Calculated properties

InTlS₂ [#166] was studied in MACE-MPA-0 (machine-learned potential), where its volume of the conventional unit cell (hexagonal axes) equals 297.6 Å³, its number of formula units Z equals 3 and its volume per atom equals 24.80 Å³. Fe₄NiZnO₈ [#160] was studied in r2SCAN+U, where its volume of the conventional unit cell (hexagonal axes, 42 atoms) equals 445.2 Å³ and its volume per atom equals 10.60 Å³. In₃Al [#139] was studied in DFT-r2SCAN, where its volume of the conventional unit cell equals 190.2 Å³ and its number of formula units Z equals 2. Al₂RuBiO₆ [#146] was studied in PET-OMat-S (machine-learned potential), where its volume of the conventional unit cell (hexagonal axes, Z = 3) equals 323.1 Å³. V₂CdO₆ [#64] was studied in r2SCAN+rVV10, where its volume of the conventional unit cell (Z = 4) equals 490.7 Å³ and its volume per atom equals 13.63 Å³. Pb₂Ru [#140] was studied in HISS, where its volume of the conventional unit cell (12 atoms) equals 253.1 Å³. Within DFT-PBEsol, Al₅P₄Sb [#160] is found to have a volume of the conventional unit cell (hexagonal axes) of 659.2 Å³ and a number of formula units Z of 3. Within PBE+U, CdMnVO4 [Cmcm] is found to have a volume of the conventional unit cell (28 atoms) of 384.2 Å³. Within DFT-r2SCAN, NiPd5Pt6 [Immm] is found to have a volume of the conventional unit cell (24 atoms) of 355.7 Å³. Within r2SCAN+rVV10, GaBa₅Br₅ [#12] is found to have a volume of the conventional unit cell of 902.7 Å³ and a number of formula units Z of 2. Sb₈Se₅S₇ [#6] was studied in PBE+D3(BJ), where its volume of the conventional unit cell equals 493.9 Å³, its number of formula units Z equals 1 and its volume per atom equals 24.70 Å³. TiTl₂CsBr₆ [#12] was studied in r2SCAN+U+rVV10, where its volume of the conventional unit cell (Z = 2) equals 721.4 Å³.